First-principles data

* InxSc1−xTaO4 (x = 0.75) [P2/c], randomly mixed alloy: hybrid DFT (HSE06) band gap from the valence band maximum to the conduction band edge near k = (0.12, 0, −0.36) 5.60 eV, Eg to the CB edge at the BZ-boundary k-point (0, 0.5, 0) 5.60 eV, band gap from the valence band maximum to the conduction band edge near k = (0.27, 0.5, −0.36) 5.71 eV, gap from the valence-band maximum to the Γ-point conduction-band edge 5.76 eV, band gap from the valence band maximum to the conduction band edge near k = (0.05, 0.5, −0.34) 5.79 eV, band gap from the valence band maximum to the conduction band edge near k = (0.36, 0, 0.39) 5.81 eV